AsBrCl$_{2}$Mn$_{3}$ in Pm by MACE-MPA-0 (machine-learned potential) → lowest optical phonon at the zone centre (negative if imaginary) 20.91 cm⁻¹
C16 NiZr$_{2}$, +2.25% strain applied along the [110] axis by EAM (force field) → lowest optical phonon at the zone centre (negative if imaginary) 97.89 cm⁻¹